Q: What does r2SCAN+rVV10 give for P42/mnm TiO2(110) on I41/amd HfSiO4(100)?
A: The interface separation energy is 0.77 J m-2, the minimum atom–atom distance between film and substrate is 2.08 Å and the interface dipole is 0.48 eV.